Calculated properties

NbMo₂ in Cmcm, no. 63, at a pressure of 2 GPa by r2SCAN => distance from Nb to its farthest first-shell neighbor 2.804 Å, ΔV/V0 -0.815 %